Computed values

Wadsley–Roth Nb9O25P (space group I-4, no. 82), Mo replacing Nb (MoNb), on the 8g position, fractional coordinates 0.11, 0.22, -0.01
functional: HSE06
remark: further charges may be stable; By its imaginary polar vibration the perfect crystal would distort at 0 K, and these numbers are for the undistorted form
transition level above valence band (+1/0): 2.92 eV
transition level below conduction band (+1/0): 0.76 eV

AuCsNpSe3 (space group Cmcm, no. 63)
functional: r²SCAN+rVV10
volume: 29.5 Å³ per atom